Calculated properties

Within r²SCAN+rVV10, BiCdO2Br (P21/m) is found to have an energy above hull of 0.0 meV/atom, a cohesive energy of 3.52 eV/atom, a density of 7.30 g/cm³ and a formation energy with spin-orbit coupling of -1.229 eV/atom.

LaCo6Ge6 (P6/mmm) was studied in r2SCAN, where its plasma frequency equals 1.87 eV, its rms Fermi velocity equals 3.00 ×10⁵ m/s, its resistivity times mean free path equals 44.5 ×10⁻¹⁶ Ω m², its lowest plasma frequency equals 1.65 eV, its highest plasma frequency equals 2.25 eV and its resistivity times mean free path along best axis equals 32.5 ×10⁻¹⁶ Ω m².